DFT-r2SCAN gives CaBiAs₂O₈ in I4̄ a distance to the convex hull of 73 meV atom⁻¹, an atomisation energy per atom of 4.42 eV/atom, a N(EF) of 0.45 per eV per atom, an unenhanced Sommerfeld coefficient γ of 12.6 mJ/(mol K²), a crystallographic density Dx of 6.07 g/cm^3 and a formation energy with SOC of -1.640 eV/atom. DFT-r2SCAN predicts that Al₃Au₄Zr₂ in Cmce has a distance to the convex hull of 38 meV atom⁻¹, an atomisation energy per atom of 4.55 eV/atom, a N(EF) of 0.51 per eV per atom, an unenhanced Sommerfeld coefficient γ of 10.80 mJ/(mol K²), a crystallographic density Dx of 10.88 g/cm^3 and a formation energy with SOC of -0.607 eV/atom.